Cd<sub>5</sub>InHg<sub>2</sub>Zn<sub>4</sub>S<sub>12</sub> (Cm, No. 8), close dopant pair by PBEsol (remark: doubtful) => interaction energy of the pair (negative for attraction) 0.178 eV